First-principles data

Task: estimate the r2SCAN result for Sc3MnGa3 in C2/m.
Answer: elastic stiffness C11 150 GPa, elastic stiffness C12 52.5 GPa, elastic stiffness C13 46.4 GPa, elastic stiffness C22 136 GPa, elastic stiffness C23 62.7 GPa and elastic stiffness C33 141 GPa

Task: estimate the r2SCAN+U result for Tutton salt Cs2Mn(SO4)2·6H2O.
Answer: elastic stiffness C11 38.6 GPa, elastic stiffness C12 19.2 GPa, elastic stiffness C13 22.3 GPa, elastic stiffness C22 41.7 GPa, elastic stiffness C23 14.5 GPa and elastic stiffness C33 39.0 GPa

Q: What does r2SCAN+rVV10 give for tetragonal SrLa2SnO in P4/mmm?
A: The elastic stiffness C11 is 133 GPa, the elastic stiffness C12 is 44.3 GPa, the elastic stiffness C13 is 37.2 GPa, the elastic stiffness C33 is 110 GPa, the elastic stiffness C44 is 38.3 GPa and the elastic stiffness C66 is 31.4 GPa.

Q: What does r2SCAN+rVV10 give for monoclinic ScGeTe3 in P2_1/m?
A: The elastic stiffness C46 is -1.7 GPa.

Q: What does r2SCAN give for tetragonal NbNi9Si2 in P4/mmm?
A: The elastic stiffness C11 is 349 GPa, the elastic stiffness C12 is 169 GPa, the elastic stiffness C13 is 188 GPa, the elastic stiffness C33 is 325 GPa, the elastic stiffness C44 is 139 GPa and the elastic stiffness C66 is 122 GPa.

Q: What does r2SCAN give for Y4CTe2S in P2/m?
A: The elastic stiffness C11 is 146 GPa, the elastic stiffness C12 is 37.6 GPa, the elastic stiffness C13 is 51.8 GPa, the elastic stiffness C22 is 156 GPa, the elastic stiffness C23 is 52.6 GPa and the elastic stiffness C33 is 151 GPa.

Task: estimate the r2SCAN result for Zr4N3 in I4/mmm.
Answer: elastic stiffness C11 301 GPa, elastic stiffness C12 231 GPa, elastic stiffness C13 130 GPa, elastic stiffness C33 372 GPa, elastic stiffness C44 125 GPa and elastic stiffness C66 72.2 GPa

Task: estimate the r2SCAN result for HfAu2Zn8 in Immm.
Answer: elastic stiffness C44 44.0 GPa, elastic stiffness C55 45.0 GPa and elastic stiffness C66 9.5 GPa

Task: estimate the r2SCAN result for monoclinic Cu2TeSe3 in Cc.
Answer: elastic stiffness C11 83.9 GPa, elastic stiffness C12 34.5 GPa, elastic stiffness C13 21.6 GPa, elastic stiffness C22 85.6 GPa, elastic stiffness C23 26.5 GPa and elastic stiffness C33 70.4 GPa

Task: estimate the r2SCAN result for Ti4Ta4Mo3 in C2/m.
Answer: elastic stiffness C46 -6.4 GPa

Task: estimate the r2SCAN result for monoclinic Mg4Cu2Ga3 in C2/m.
Answer: elastic stiffness C44 48.3 GPa, elastic stiffness C55 27.1 GPa, elastic stiffness C66 28.3 GPa, elastic stiffness C15 -5.2 GPa, elastic stiffness C25 -16.7 GPa and elastic stiffness C35 2.9 GPa

Task: estimate the r2SCAN+U result for orthorhombic ZnNiSnO4 in Imma.
Answer: elastic stiffness C11 239 GPa, elastic stiffness C12 100 GPa, elastic stiffness C13 133 GPa, elastic stiffness C22 324 GPa, elastic stiffness C23 135 GPa and elastic stiffness C33 229 GPa